Calculated properties

ScTiCu4Sn2 in P4/mmm by r2SCAN -> E_above_hull 117 meV/atom, cohesive energy (E_coh) 4.05 eV atom⁻¹, electronic density of states at the Fermi level N(E_F) 0.37 per eV per atom, Sommerfeld constant without mass enhancement 6.96 mJ/(mol K²), crystallographic density D_x 7.76 g/cm³, formation energy with SOC -0.201 eV atom⁻¹
Zr5Pb3Sn in P63/mcm by r2SCAN -> E_above_hull 0.0 meV/atom, cohesive energy (E_coh) 4.92 eV atom⁻¹, electronic density of states at the Fermi level N(E_F) 0.49 per eV per atom, Sommerfeld constant without mass enhancement 10.44 mJ/(mol K²), crystallographic density D_x 9.57 g/cm³, formation energy with SOC -0.467 eV atom⁻¹
melt-quenched amorphous Ti0.65Ga0.13La0.12Hf0.1O1.875 by r2SCAN+rVV10 (remark: a learned potential made the glass) -> phonon contribution to the entropy at 300 K 2.23 k_B per atom, zero-point energy (ZPE) 71.4 meV/atom
MgCoRh2N in P4/mmm by r2SCAN -> E_above_hull 144 meV/atom, cohesive energy (E_coh) 4.60 eV atom⁻¹, electronic density of states at the Fermi level N(E_F) 0.55 per eV per atom, Sommerfeld constant without mass enhancement 6.50 mJ/(mol K²), crystallographic density D_x 8.09 g/cm³
BiTeO4 in C2 by r2SCAN -> constant-volume heat capacity at 50 K 26.4 J/(mol K), constant-volume heat capacity at 100 K 55.8 J/(mol K), constant-volume heat capacity at 200 K 96.6 J/(mol K), constant-volume heat capacity at 298 K 118.2 J/(mol K), constant-volume heat capacity at 600 K 139.8 J/(mol K), constant-volume heat capacity at 1000 K 145.8 J/(mol K)
Pt5Co2Sn in I4/mmm, in the Ni5Co2Sn lattice by PBEsol+DMFT -> Sommerfeld coefficient γ 44.520 mJ/(mol K²)
L21 MgNi2Sb by PBEsol+DMFT -> Sommerfeld coefficient γ 4.456 mJ/(mol K²)
SrLa2MgRh in P4/mmm by r2SCAN -> E_above_hull 81 meV/atom, cohesive energy (E_coh) 3.69 eV atom⁻¹, electronic density of states at the Fermi level N(E_F) 0.58 per eV per atom, Sommerfeld constant without mass enhancement 6.90 mJ/(mol K²), crystallographic density D_x 4.82 g/cm³
AmPd2Pt3 in P6/mmm by r2SCAN -> E_above_hull 0.0 meV/atom, cohesive energy (E_coh) 5.16 eV atom⁻¹, electronic density of states at the Fermi level N(E_F) 1.26 per eV per atom, Sommerfeld constant without mass enhancement 17.76 mJ/(mol K²), crystallographic density D_x 15.81 g/cm³, formation energy with SOC -0.579 eV atom⁻¹
Y3ZrS6 in R-3 by r2SCAN -> E_above_hull 91 meV/atom, cohesive energy (E_coh) 5.76 eV atom⁻¹, electronic density of states at the Fermi level N(E_F) 0.09 per eV per atom, Sommerfeld constant without mass enhancement 2.2 mJ/(mol K²), crystallographic density D_x 3.69 g/cm³
copper(II) hexafluoroarsenate (Cu(AsF6)2) in P-1 by r2SCAN+rVV10 -> constant-volume heat capacity at 50 K 58 J/(mol K), constant-volume heat capacity at 100 K 130 J/(mol K), constant-volume heat capacity at 200 K 234 J/(mol K), constant-volume heat capacity at 298 K 288 J/(mol K), constant-volume heat capacity at 600 K 346 J/(mol K), constant-volume heat capacity at 1000 K 363 J/(mol K)
ZrMoSe2Te2 in P2/m by PBEsol+DMFT -> Sommerfeld coefficient γ 15.012 mJ/(mol K²)
Ti3Cd2 in R-3m by PBEsol+DMFT -> Sommerfeld coefficient γ 40.575 mJ/(mol K²)
CdCu4S5 in I-4 by PBEsol+DMFT -> Sommerfeld coefficient γ 17.84 mJ/(mol K²)
TiPt5Zn2 in I4/mmm by r2SCAN -> E_above_hull 30 meV/atom, cohesive energy (E_coh) 5.25 eV atom⁻¹, electronic density of states at the Fermi level N(E_F) 0.50 per eV per atom, Sommerfeld constant without mass enhancement 9.52 mJ/(mol K²), crystallographic density D_x 16.35 g/cm³, formation energy with SOC -0.721 eV atom⁻¹
CaDyScSe4 in Pnma by r2SCAN, quasi-harmonic to first order, at constant pressure, with the electrons' part, if any -> C_p(300 K) from r2SCAN 170.1 J/(mol K)
LaMgPtZn2 in Imm2 by r2SCAN -> E_above_hull 43 meV/atom, cohesive energy (E_coh) 3.49 eV atom⁻¹, electronic density of states at the Fermi level N(E_F) 0.56 per eV per atom, Sommerfeld constant without mass enhancement 6.65 mJ/(mol K²), crystallographic density D_x 7.92 g/cm³, formation energy with SOC -0.627 eV atom⁻¹
Y2CoZn3 in Cm by r2SCAN -> E_above_hull 89 meV/atom, cohesive energy (E_coh) 3.18 eV atom⁻¹, electronic density of states at the Fermi level N(E_F) 0.60 per eV per atom, Sommerfeld constant without mass enhancement 8.46 mJ/(mol K²), crystallographic density D_x 6.27 g/cm³
Co9InSn2 in P4/mmm by PBEsol+DMFT -> Sommerfeld coefficient γ 211.3 mJ/(mol K²)
ScGe3 in Pm-3m by r2SCAN -> E_above_hull 227 meV/atom, cohesive energy (E_coh) 4.14 eV atom⁻¹, electronic density of states at the Fermi level N(E_F) 0.55 per eV per atom, Sommerfeld constant without mass enhancement 5.16 mJ/(mol K²), crystallographic density D_x 6.05 g/cm³
cementite-type nickel carbide (Ni3C) by r2SCAN -> E_above_hull 111 meV/atom, cohesive energy (E_coh) 5.28 eV atom⁻¹, electronic density of states at the Fermi level N(E_F) 0.57 per eV per atom, Sommerfeld constant without mass enhancement 5.36 mJ/(mol K²), crystallographic density D_x 8.60 g/cm³ [experiment: Ni3C (R-3c): density = 7.957 g/cm³ (298 K)]
Ta6Nb3Mo in P21/m by r2SCAN -> E_above_hull 18 meV/atom, cohesive energy (E_coh) 7.30 eV atom⁻¹, electronic density of states at the Fermi level N(E_F) 1.15 per eV per atom, Sommerfeld constant without mass enhancement 27.0 mJ/(mol K²), crystallographic density D_x 13.65 g/cm³, formation energy with SOC -0.037 eV atom⁻¹
Sr3YCo2O8 in Pm by r2SCAN+U -> E_above_hull 39 meV/atom, electronic density of states at the Fermi level N(E_F) 0.06 per eV per atom, Sommerfeld constant without mass enhancement 1.8 mJ/(mol K²), crystallographic density D_x 5.66 g/cm³
tantalum digermanide (TaGe2) in P4/nmm by r2SCAN -> E_above_hull 91 meV/atom, cohesive energy (E_coh) 5.37 eV atom⁻¹, electronic density of states at the Fermi level N(E_F) 0.34 per eV per atom, Sommerfeld constant without mass enhancement 2.37 mJ/(mol K²), crystallographic density D_x 10.69 g/cm³, formation energy with SOC -0.131 eV atom⁻¹ [experiment: TaGe2 (CrSi2 type, P6222): density = 11.28 g/cm³ (pycnometric)]
LaMnOTe2 in C2/m by r2SCAN -> constant-volume heat capacity at 50 K 48.5 J/(mol K), constant-volume heat capacity at 100 K 84.5 J/(mol K), constant-volume heat capacity at 200 K 109.5 J/(mol K), constant-volume heat capacity at 298 K 117.0 J/(mol K), constant-volume heat capacity at 600 K 122.5 J/(mol K), constant-volume heat capacity at 1000 K 124.0 J/(mol K)
CaGdNi2Zn in Imm2 by r2SCAN -> E_above_hull 31 meV/atom, cohesive energy (E_coh) 3.66 eV atom⁻¹, electronic density of states at the Fermi level N(E_F) 0.41 per eV per atom, Sommerfeld constant without mass enhancement 4.90 mJ/(mol K²), crystallographic density D_x 6.77 g/cm³
Ca8Au3Si12 in Amm2 by r2SCAN, harmonic, at constant volume -> C_V(298 K) from r2SCAN harmonic phonons 518 J/(mol K)
Ir2Ru in Immm by r2SCAN -> lowest ω_opt(Γ) (< 0 if imaginary) 128.6 cm-1, α_V/3 (300 K) 6.564 ppm/K, thermodynamic Grüneisen parameter γ_th at 300 K 2.514, heat capacity at 300 K under constant pressure 73.98 J/(mol K), 298.15 K entropy 100.14 J/(mol K)
LaPdCuGa2 in P4/nmm by r2SCAN -> E_above_hull 17 meV/atom, cohesive energy (E_coh) 4.19 eV atom⁻¹, electronic density of states at the Fermi level N(E_F) 0.66 per eV per atom, Sommerfeld constant without mass enhancement 7.75 mJ/(mol K²), crystallographic density D_x 7.81 g/cm³
Ta3Cu in Cmmm by r2SCAN -> lowest ω_opt(Γ) (< 0 if imaginary) 64.62 cm-1, α_V/3 (300 K) 8.115 ppm/K, thermodynamic Grüneisen parameter γ_th at 300 K 1.893, heat capacity at 300 K under constant pressure 99.92 J/(mol K), 298.15 K entropy 155.12 J/(mol K)
La2PtCu4Ga3 in P-4m2 by r2SCAN -> E_above_hull 86 meV/atom, cohesive energy (E_coh) 4.26 eV atom⁻¹, electronic density of states at the Fermi level N(E_F) 0.54 per eV per atom, Sommerfeld constant without mass enhancement 12.8 mJ/(mol K²), crystallographic density D_x 8.50 g/cm³, formation energy with SOC -0.491 eV atom⁻¹
Co2Pt3 in I4/mmm by r2SCAN -> E_above_hull 1 meV/atom, cohesive energy (E_coh) 5.44 eV atom⁻¹, electronic density of states at the Fermi level N(E_F) 0.68 per eV per atom, Sommerfeld constant without mass enhancement 8.05 mJ/(mol K²), crystallographic density D_x 16.98 g/cm³, formation energy with SOC -0.131 eV atom⁻¹